Calculated properties

AsF₃ (Pna2₁)
functional: PET-MAD-S 1.6+D3(BJ) (machine-learned potential)
volume of the unit cell: 246.3 Å³
number of atoms in the cell: 16
volume per atom: 15.39 Å³

VMoCo₂Si₂ (Pmn2₁)
functional: GGA-PBEsol
volume of the unit cell: 143.8 Å³
number of formula units Z: 2

NiAs-type MgS (P63/mmc)
functional: AM05
volume of the unit cell (Z = 2): 70.14 Å³
volume per atom: 17.54 Å³

NdRuB₂ (Pnma)
functional: GGA-PBE
volume of the unit cell (16 atoms): 213.6 Å³
volume per atom: 13.35 Å³

TaTe₄ (P4/mcc)
functional: r2SCAN+rVV10
volume of the unit cell: 294.3 Å³
number of formula units Z: 2
volume per atom: 29.43 Å³

WVSeTe3 (P3m1)
functional: rev-vdW-DF2
volume of the unit cell (6 atoms): 144.0 Å³

MgGa₂SnN₄ (I-42m)
functional: r2SCAN+rVV10
volume of the unit cell: 199.8 Å³
number of atoms in the cell: 16

CuMgGeVO₆ (P-1)
functional: r2SCAN+U
volume of the unit cell: 219.0 Å³
number of formula units Z: 2
volume per atom: 10.95 Å³

InGa3Al2P4As2 (Cm)
functional: r²SCAN
volume of the unit cell (24 atoms): 528.4 Å³
volume per atom: 22.02 Å³

YSc₅N₆ (C2/m)
functional: r²SCAN
volume of the unit cell (24 atoms): 286.6 Å³

Na₃Cd₂SbO₆ (C2/m)
functional: r²SCAN
volume of the unit cell: 301.4 Å³
number of formula units Z: 2

ordered ZnSe₀.₁₂₅Te₀.₈₇₅ (Pmm2)
functional: Stillinger-Weber (force field)
volume of the unit cell: 441.9 Å³
number of atoms in the cell: 16

zinc-blende BP (F-43m)
functional: MACE-MPA-0+D3(BJ) (machine-learned potential)
volume of the unit cell (8 atoms): 90.13 Å³

RuIrGeSi (P4mm)
functional: AM05
volume of the unit cell (Z = 1): 53.19 Å³

Co11Ni2Pd3 (Pm-3m)
functional: r²SCAN
volume of the unit cell: 190.4 Å³
number of atoms in the cell: 16

Ba₃Sc₄O₉ (R-3)
functional: r2SCAN+rVV10
volume of the unit cell (hexagonal axes): 684.5 Å³
number of formula units Z: 3

Cu₂ZnSi₂ (C2/m)
functional: DFT-LDA
volume of the unit cell: 140.6 Å³
number of atoms in the cell: 10

Na₂NiP₂O₇ (C2/c)
functional: PBE+U
volume of the unit cell: 644.6 Å³
number of formula units Z: 4

BaCa₂Sn₃O₉ (P4/mmm)
functional: GGA-PBE
volume of the unit cell (Z = 1): 206.0 Å³

t-ZrO₂
functional: vdW-DF-cx
volume of the unit cell: 67.31 Å³
number of formula units Z: 2

ordered Ga₀.₇₅Al₀.₂₅As (P3m1)
functional: GFN1-xTB (tight binding)
volume of the unit cell (8 atoms): 187.2 Å³

Ti₅Mn₄Fe (P4/mmm)
functional: r²SCAN
remark: doubtful
volume of the unit cell: 137.9 Å³
number of atoms in the cell: 10

AgBC₄P₃N (R3m)
functional: GGA-PBEsol
volume of the unit cell (hexagonal axes): 723.8 Å³
number of atoms in the cell: 30

Cu₅ZnSe (P4/mmm)
functional: TM
volume of the unit cell (7 atoms): 93.01 Å³